Computed values

Q: What does r2SCAN meta-GGA give for Ba9Pd6O2(01-15) surface (R3)?
A: The surface energy is 0.54 J/m2.